Calculated properties

r2SCAN meta-GGA gives orthorhombic Cr₂BaS₃ (space group Cmcm, No. 63) a quadrupole coupling size (Cr) of 8.97 MHz and a highest NQR line (Cr) of 4.65 MHz.
r2SCAN meta-GGA gives tetragonal PaCeAsN₂ (space group I4mm, No. 107) a quadrupole coupling size (N) of 0.355 MHz and a highest NQR line (N) of 0.291 MHz.
r2SCAN meta-GGA gives trigonal Ni₂NbP₂ (space group P-3m1, No. 164) a quadrupole coupling size (Ni) of 6.34 MHz, a highest NQR line (Ni) of 3.17 MHz, a field gradient Vzz (P) of 1.35 ×10²¹ V/m² and a field gradient's asymmetry (P) of 0.00.
r²SCAN+rVV10 gives monoclinic Sc₂BiK₃Se₆ (space group C2/m, No. 12) a quadrupole coupling size (Sc) of 1.82 MHz and a highest NQR line (Sc) of 0.389 MHz.
r2SCAN meta-GGA predicts that orthorhombic SnPdMg (space group Pnma, No. 62) has a quadrupole coupling size (Pd) of 36.0 MHz, a highest NQR line (Pd) of 10.3 MHz, a field gradient Vzz (Sn) of 13.2 ×10²¹ V/m² and a field gradient's asymmetry (Sn) of 0.28.
r2SCAN meta-GGA predicts that tetragonal Sn₄ZnRh₃La₂ (space group P-4m2, No. 115) has a quadrupole coupling size (Zn) of 4.52 MHz and a highest NQR line (Zn) of 1.36 MHz.
r2SCAN meta-GGA gives orthorhombic Pt₅Pd₂Sb (space group Pbam, No. 55) a quadrupole coupling size (Sb) of 70.7 MHz and a highest NQR line (Sb) of 19.8 MHz.
r2SCAN meta-GGA gives monoclinic MgCuCeS₃ (space group P2₁/m, No. 11) a quadrupole coupling size (Mg) of 2.36 MHz and a highest NQR line (Mg) of 0.691 MHz.
r2SCAN meta-GGA gives monoclinic Zn₁₁PdLa (space group C2/m, No. 12) a quadrupole coupling size (Pd) of 15.7 MHz and a highest NQR line (Pd) of 4.42 MHz.
r²SCAN+rVV10 predicts that monoclinic C₁₈H₁₅IO₂S (space group P2₁, No. 4) has a quadrupole coupling size (I) of 1777 MHz and a highest NQR line (I) of 532 MHz.
r2SCAN meta-GGA predicts that rhombohedral CrInSe₂ (space group R3m, No. 160) has a quadrupole coupling size (Cr) of 3.47 MHz and a highest NQR line (Cr) of 1.73 MHz.
r2SCAN meta-GGA predicts that orthorhombic IrTiSc (space group Pnma, No. 62) has a quadrupole coupling size (Ti) of 10.6 MHz and a highest NQR line (Ti) of 2.19 MHz.
r2SCAN meta-GGA predicts that BaZn2AlSn (space group I4mm) has a quadrupole coupling size (Zn) of 9.19 MHz, a highest NQR line (Zn) of 2.70 MHz, a field gradient Vzz (Al) of 0.93 ×10²¹ V/m², a field gradient's asymmetry (Al) of 0.00, a quadrupole coupling size (Al) of 3.31 MHz and a highest NQR line (Al) of 0.994 MHz.
r²SCAN+U gives rhombohedral MoLiO₂ (space group R-3m, No. 166) a quadrupole coupling size (Mo) of 0.529 MHz, a highest NQR line (Mo) of 0.152 MHz, a field gradient Vzz (O) of -1.14 ×10²¹ V/m², a field gradient's asymmetry (O) of 0.43, a quadrupole coupling size (O) of 0.706 MHz and a highest NQR line (O) of 0.205 MHz.
r2SCAN meta-GGA gives tetragonal AuRhTaTi (space group P4mm, No. 99) a quadrupole coupling size (Ta) of 739 MHz, a highest NQR line (Ta) of 158 MHz, a field gradient Vzz (Rh) of -13.0 ×10²¹ V/m² and a field gradient's asymmetry (Rh) of 0.00.
r²SCAN+rVV10 gives MgSc2I6 (space group C2/m) a quadrupole coupling size (Sc) of 6.25 MHz and a highest NQR line (Sc) of 1.23 MHz.